Computed values

Within r2SCAN+rVV10 with HSE06 band edges, Mg on Zn's site in Mg3ZnTe4 [P-43m] (in the growth that favours it most) (remark: Its formation energy is below zero at every Fermi level, so either the crystal takes up this defect in bulk, or a competing phase that would limit it isn't listed) is found to have a formation energy at the VBM for charge state 0 of -0.11 eV.
Within DFT (r2SCAN), CoAl6Si2 [P-62m] is found to have a Vzz at the Co nucleus of 2.23 ×10²¹ V/m², a quadrupole asymmetry parameter for cobalt of 0.00, a magnitude of e²qQ/h at the Co site of 22.6 MHz, a Co NQR frequency ν_NQR (highest line) of 4.85 MHz, a Vzz at the Si nucleus of 1.34 ×10²¹ V/m² and a quadrupole asymmetry parameter for silicon of 0.00.
Within DFT (r2SCAN), CmPN3 [P21] is found to have a computed Eg of 0.00 eV.
Within DFT (r2SCAN), a neutral Co vacancy in Ru2CoPtAl4 [Cmmm] (32-atom cell) is found to have a density of states within about 0.4 eV of the Fermi energy of 0.409 states/eV per atom, a spin polarization near EF of -10.86 %, a total magnetic moment per cell of 1.666 μ_B and a largest atomic spin magnetic moment of 0.878 μ_B.
Ba2Sr6Ir [Fm-3m] was studied in DFT (r2SCAN), where its μ_0M_s equals 0.012 T and its P(EF) equals -11 %.
RbLiSnO2 [C2/m] was studied in r2SCAN+rVV10, where its hole effective mass along [010] equals 1.7 m₀, its effective mass of holes at 11° to the c-axis equals 2.1 m₀ and its effective mass of holes at 11° to the bc-plane normal equals 3.7 m₀.
NaInAl2Br8 [P-3m1] was studied in r2SCAN+rVV10, where its E_hull equals 63 meV per atom, its cohesive energy equals 3.16 eV per atom and its crystallographic density Dx equals 3.12 g/cm3.
YF3(010) [Pnma]/Cu(110) [Fm-3m] was studied in r2SCAN+rVV10 (remark: an idealized interface; this method failed its lab check), where its high-frequency (clamped-ion) inverse interface capacitance equals 2.2 m²/F and its extra SiO₂-equivalent thickness with electronic screening only equals 0.8 Å.
Within r2SCAN+rVV10 with HSE06 band edges, a Pt(100) [Fm-3m]/Ga4GeO8(20-1) [C2/m] stack (remark: this method failed a lab check: a barrier's change between two metals on one substrate) is found to have an n-type Schottky barrier of -0.10 eV and a p-type Schottky barrier of 4.35 eV.
Ni2InO4 [Fd-3m] was studied in DFT (r2SCAN), where its magnetic ordering (Curie) temperature equals 209 K, its magnetic transition temperature (MFA) equals 263 K, its ΘCW equals 263 K and its magnon band width equals 129 meV.
Within r2SCAN+rVV10, C9H13N5S2 [P-1] is found to have an E(VB) − E(VB−1) of 0.07 eV.
the Pt3Sn(111)/Mg-ended KMgF3(001) (cubic perovskite type) interface was studied in r2SCAN+rVV10 with HSE06 band edges, where its n-type Schottky barrier equals 4.99 eV.
Within DFT (r2SCAN), Mo2IrRh [P4/mmm] (+2.4% biaxial strain in the (001) plane, other dimensions held) (remark: doubtful: differences from other cells or methods may come from unequal k-meshes, smearings or other settings) is found to have a lowest optical phonon frequency at Γ (imaginary shown as negative) of 100.3 cm⁻¹.
Within DFT (r2SCAN), InGa2N3 [Cc] is found to have a ΔHf of -0.42 eV per atom.
Y6Mg5In [Cmmm] was studied in DFT (r2SCAN), where its λep equals 0.36, its relative contribution of the three lowest phonon branches to λ equals 16 %, its superconducting Tc equals 0.00 K, its superconducting critical temperature Tc (anisotropic calculation) equals 0.14 K, its electronic specific heat coefficient γ including electron-phonon enhancement equals 40 mJ/(K² mol of formula units) and its spin-summed density of states at the Fermi energy equals 1.04 per eV per atom.
UCo(100) surface [I213] (outermost layer Co, subsurface U) was studied in DFT (r2SCAN), where its tensile surface stress τ averaged over in-plane directions equals 2.1 N/m.
Zr2SnSiTe2 [P-4m2] was studied in DFT (r2SCAN), where its bulk modulus B equals 91 GPa.
Within r2SCAN+rVV10, Ti3Sn5S12(101) surface [Pm] is found to have a surface formation energy of 0.32 J/m².
LiAg3Te2 [C2/m] was studied in DFT (r2SCAN), where its per-atom electron population of the occupied Ag(4d) states equals 9.9, its occupied Ag 4d band center relative to the valence band maximum equals -4.53 eV, its per-atom electron population of the occupied Te(5s) states equals 1.8, its occupied Te 5s band center relative to the valence band maximum equals -11.42 eV, its per-atom electron population of the occupied Te(5p) states equals 4.8 and its occupied Te 5p band center relative to the valence band maximum equals -2.73 eV.
Within r2SCAN-L, HfZrPtTe6 [P3m1] (remark: doubtful: it includes the strain energy of another functional's geometry) is found to have a ΔHf of -0.78 eV per atom.
Within r2SCAN+rVV10, Ba6AuP3 [P21/m] is found to have an E_hull of 71 meV per atom, a cohesive energy of 3.81 eV per atom, a crystallographic density Dx of 4.80 g/cm3 and a formation energy with SOC of -1.034 eV per atom.
Zr2FeCoIr2Al2 [P-4m2] was studied in DFT (r2SCAN), where its bulk resistivity times mean free path along the axis where the product is largest equals 44.2 ×10⁻¹⁶ Ω m².
A dilute solid solution of palladium in stannite-type Cu2HgSnTe4 was studied in r2SCAN+rVV10 (remark: it replaces Hg; with a chemical potential of -0.25 eV for the replaced atom), where its solution energy relative to the elemental solute equals 0.10 eV.
Within BEEF-vdW, TiMo3 [Fm-3m] (+3% biaxial strain parallel to (111)) is found to have a density of states within about 0.2 eV of the Fermi energy of 0.854 states/eV per atom, an avg. Fermi velocity vF of 5.218 10⁵ m/s, an energy relative to the unstrained structure of 23.25 meV per atom and an avg. in-plane stress (+ = tension) of 8.300 GPa.